InGaP2 (001) with a V2AlC overlayer; r2SCAN; interfacial energy: 0.45 J/m^2
BP (001) with a Zr2Pd overlayer; r2SCAN; interfacial energy: 0.07 J/m^2
GaN (0001) with a PtBi overlayer; r2SCAN; interfacial energy: 1.42 J/m^2
YGa2 on ZnO(0001); r2SCAN; interfacial energy: -2.55 J/m^2
4H-SiC (0001) with a HfZn2 overlayer; r2SCAN; interfacial energy: 0.82 J/m^2
Si (110) with an Au3In overlayer; r2SCAN; interfacial energy: 0.45 J/m^2
GaAs (110) with a LaIr5 overlayer; r2SCAN; interfacial energy: -0.75 J/m^2
VPd3 on GaAs(001); r2SCAN; interfacial energy: 0.37 J/m^2